DFT results

Crystal & Symmetry & System & Theory & Remark & Result \\
\hline
VMnKTe$_{3}$ & P2$_{1}$/m & - & r²SCAN+rVV10 shifted to the HSE06 gap & - & real part of the refractive index for E ∥ b at 589 nm 2.87; refractive index n at 54° from [100] (λ = 589 nm) 2.97; RI at 589 nm (24° from the c axis) 3.18 \\
MnB$_{4}$ & Immm & - & DFT (r2SCAN) & - & maximum integrated spin magnetization within an atomic sphere 0.75 Bohr magnetons \\
Al$_{5}$Ru$_{6}$Hf & Immm & - & DFT (r2SCAN) & - & wavelength of the reflectance dip 570 nm; reflectance at the local minimum of the reflection spectrum 32 % \\
PtLa$_{2}$Si & P2$_{1}$/m & - & DFT (r2SCAN) & - & average interband contribution to Im(ε) in the 800–2500 nm range 30 \\
a-Ti$_{0.9}$Hf$_{0.1}$O$_{1.45}$N$_{0.36}$/4H-SiC & - & - & r²SCAN with hybrid band edges & a learned potential made the glass & valence band discontinuity (hole barrier) 1.058 eV \\
CoTeS & P3m1 & - & r²SCAN+rVV10 & - & ΔH$_{f}$ -0.24 eV atom⁻¹ \\
Fe$_{2}$NiSe$_{4}$ & C2/m & - & DFT (r2SCAN) & doubtful & magnetic moment per atom 0.72 μB/atom \\
Na$_{3}$BO$_{3}$ & P2$_{1}$/c & - & DFT (r2SCAN) & - & elastic constant C$_{44}$ 28.1 GPa; elastic constant C$_{55}$ 30.3 GPa; elastic constant C$_{66}$ 24.3 GPa; elastic constant C$_{15}$ -4.5 GPa; elastic constant C$_{25}$ 10.2 GPa; elastic constant C$_{35}$ -5.3 GPa \\
PdCu$_{2}$O$_{4}$ & P-1 & absolute temperature 300 K & DFT (r2SCAN) & - & wavenumber below which modes carry 50% of the heat in a polycrystal with 100 nm grains 104 cm^-1; wavenumber below which modes carry 90% of the heat in a polycrystal with 100 nm grains 225 cm^-1 \\
BiInCsH & P3m1 & - & r²SCAN+rVV10 & - & electron DOS mass m$_{de}$ 0.073 m₀; effective conduction band density of states (300 K) 4.9e+17 cm^-3; ΔE to next CB 2.81 eV; effective mass of a hole (m*$_{h}$) 0.41 m₀; hole DOS mass m$_{dh}$ 1.1 m₀; effective DOS N$_{v}$ (T = 300 K) 3e+19 cm^-3 \\
AgBO$_{2}$ & I-42d & absolute temperature 300 K & DFT (r2SCAN) & - & cubic-to-harmonic force ratio in percent at classical thermal displacements 14; percent 4-phonon contribution to τ⁻¹ of heat-carrying phonons 13; percent of lattice heat conduction due to interband phonon tunneling 6 \\
LuTeI & P3m1 & - & r²SCAN+rVV10 & - & electron DOS mass m$_{de}$ 2.4 m₀; effective conduction band density of states (300 K) 9.2e+19 cm^-3; ΔE to next CB 1.84 eV; effective mass of a hole (m*$_{h}$) 1.2 m₀; hole DOS mass m$_{dh}$ 2.7 m₀; effective DOS N$_{v}$ (T = 300 K) 1.1e+20 cm^-3 \\
Sn$_{3}$Ca$_{2}$ & P4/mbm & - & DFT (r2SCAN) & - & imaginary part of the dielectric constant due to interband transitions at 0.5 eV 40; imaginary part of the dielectric constant due to interband transitions at 0.75 eV 26; imaginary part of the dielectric constant due to interband transitions at 1 eV 26; imaginary part of the dielectric constant due to interband transitions at 1.25 eV 28; imaginary part of the dielectric constant due to interband transitions at 1.5 eV 31; imaginary part of the dielectric constant due to interband transitions at 2 eV 17 \\
InGa6Sb7 & R3 & - & HSEsol & - & computed lowest direct band-gap energy E$_{dir}$ 0.547 eV; directionally averaged hole effective mass (harmonic mean) 0.066 m₀ \\
Ti$_{3}$PtSr$_{4}$O$_{12}$ & P4/m & - & r²SCAN + spin-orbit coupling & The undoped crystal's own electrons and holes change the coefficient by 10 μV/K or more up to 10¹⁸ per cm³ at 900 K, and the second set's often at heavier doping and lower temperature too. Those values hang on the gap, and on giving electrons and holes the same relaxation time. r2SCAN usually makes a gap too narrow. HSE06 gives these bands a gap of 2.66 eV & S (undoped, 900 K) -699 μV/K \\
Ga$_{3}$Co$_{2}$Y & Cmcm & - & r²SCAN+DMFT at 600 K with a fixed double counting, paramagnetic & - & DMFT-calculated electronic gap of the paramagnet 0.0 eV; DMFT quasiparticle mass enhancement m*/m$_{b}$ 1.29; Sommerfeld coefficient γ per formula unit from DMFT 10.5 mJ/(mol K²); maximum DMFT instantaneous local moment √⟨m_z²⟩ 1.40 Bohr magnetons; largest long-time local moment (z component, paramagnetic DMFT) 0.16 Bohr magnetons \\
TiSHCl & R3m & - & rVV10 & without LO-TO splitting & ω$_{max}$(Γ) 1223 cm^-1 \\
BaAl2Ge2O8 & C2/c & - & hybrid DFT (HSE06) & - & clamped-ion dielectric permittivity ε(∞) 2.61; index of refraction 1.61; optical birefringence 0.016; normal-incidence reflectivity from ε$_{∞}$ 0.055; electronic polarisability 16.5 Å³ per formula unit \\
MgCu2In2 & P-3m1 & - & DFT (r2SCAN) & - & nearest-neighbour Cu–In distance 2.58 Å; nearest-neighbour Mg–Cu distance 2.70 Å \\
GeI$_{2}$ & P6$_{3}$mc & - & r²SCAN+rVV10 & without LO-TO splitting & ω$_{max}$(Γ) 188 cm^-1 \\
ordered Sr$_{0.5}$Ca$_{0.5}$Ni$_{2}$Sn & P-6m2 & - & DFT (r2SCAN) & - & lightness (L*) 74; CIELAB a* (+ red, − green) -7; b* 1; chroma (C*$_{ab}$) 7 \\
Zr3AlC & Cmcm & (010) surface & DFT (r2SCAN) & - & surface energy γ 1.84 J/m² \\
ordered Ba$_{0.5}$Sr$_{0.5}$WO$_{4}$ & I-4m2 & - & DFT (r2SCAN) & signs depend on the cell's orientation & electronic contribution to the electro-optic coefficient r13 -0.04 pm/V; electronic contribution to the electro-optic coefficient r51 -0.04 pm/V \\
K2AcPuS4 & P2/m & - & r²SCAN+rVV10 shifted to the HSE06 gap & - & refractive index at 589 nm for light polarized nearly perpendicular to the ab plane 2.03; refractive index n at 3° from [100] (λ = 589 nm) 2.19; real part of the refractive index for E ∥ b at 589 nm 2.23 \\